First-principles data

With r²SCAN, we obtain for RbNa4AuP2 in R-3m an atomic volume of 25.7 Å^3/atom.
With SCAN+rVV10, we obtain for Al2 Y1 in I4/mmm, #139 an atomic volume of 21.0 Å^3/atom.
Calculations on TlAg2IrBr8 in P2/m with r2SCAN+rVV10 yield an atomic volume of 27.5 Å^3/atom.
With r²SCAN, we obtain for Al1 Mg4 Sc3 in Immm, #71 an atomic volume of 22.0 Å^3/atom.